Computed values

optB86b-vdW predicts that Sn2SSeTe2 (P3m1) has a volume of the conventional unit cell of 164.5 Å³ and a number of formula units Z of 1.
DFT-r2SCAN predicts that Sn3Ga3Sr2BaH3 (R3) has a conventional cell volume (hexagonal axes, Z = 3) of 822.3 Å³ and a volume per atom of 22.84 Å³.
PET-OMat-S (machine-learned potential) predicts that LaO2 (Fm-3m) has a unit cell volume of 192.0 Å³ and a number of formula units Z of 4.
HISS predicts that AgYTe2 (P212121) has a unit cell volume of 482.8 Å³ and a number of formula units Z of 4.
DFT-r2SCAN predicts that Ga2SbN2As (P3m1) has a cell volume of 103.3 Å³ and a number of atoms in the cell of 6.
r²SCAN+rVV10 gives Na2KAsS4 (I-42m) a unit cell volume of 405.4 Å³ and a number of atoms in the cell of 16.
DFT-PBEsol gives In2AsP (P-4m2) a unit cell volume of 107.0 Å³, a number of atoms in the cell of 4 and a volume per atom of 26.74 Å³.
DFT-r2SCAN predicts that Th4BS3 (Cmmm) has a unit cell volume (16 atoms) of 375.0 Å³.
DFT-HSE06 predicts that φ-AgIn2 (I4/mcm) has a unit cell volume (Z = 4) of 272.2 Å³.
DFT-PBE predicts that Al3P2As (P3m1) has a unit cell volume (6 atoms) of 130.3 Å³ and a volume per atom of 21.72 Å³.
r²SCAN+rVV10 gives In4BaI6 (C2/m) a conventional cell volume of 976.1 Å³ and a number of formula units Z of 2.
MACE-MPA-0 (machine-learned potential) predicts that CoPd8Fe2 (C2/m) has a volume of the unit cell (22 atoms) of 321.7 Å³ and a volume per atom of 14.62 Å³.
DFT-HSE06 gives WNbTaHfC4 (Cm) a conventional cell volume (Z = 2) of 177.5 Å³.
DFT-r2SCAN gives AlScCu2Se4 (I-42m) a volume of the conventional unit cell (16 atoms) of 365.5 Å³.
DFT-r2SCAN predicts that BeHfBC (P-3m1) has a cell volume V of 75.68 Å³ and a number of atoms in the cell of 8.
revPBE+D3 predicts that gamma-CuBr (F-43m) has a conventional cell volume of 175.7 Å³ and a number of atoms in the cell of 8.
r²SCAN+rVV10 predicts that Ag2S2O5 (C2) has a unit cell volume of 518.0 Å³ and a number of formula units Z of 4.
r²SCAN+rVV10 predicts that TcIrI4Cl2 (C2/m) has a cell volume V (16 atoms) of 495.2 Å³.
PET-MAD-S 1.6 (machine-learned potential) predicts that Cu2GeO3 (Imm2) has a unit cell volume (Z = 2) of 143.4 Å³.
DFT-r2SCAN gives SnCaK2O4 (C2/m) a cell volume V of 237.6 Å³, a number of atoms in the cell of 16 and a volume per atom of 14.85 Å³.
PET-OMAD-S (machine-learned potential) gives Cu2SiSSe2 (Cmc21) a volume of the unit cell of 457.0 Å³ and a number of atoms in the cell of 24.
DFT-r2SCAN predicts that Au4Lu (I4/mmm) has a volume of the unit cell (Z = 2) of 198.2 Å³.
DFT-r2SCAN gives Pt2IrPd3Ge3 (Pm) a unit-cell volume of 138.3 Å³ and a number of atoms in the cell of 9.
DFT-PBEsol gives MgCuO2 (P3m1) a unit-cell volume of 130.4 Å³ and a number of atoms in the cell of 12.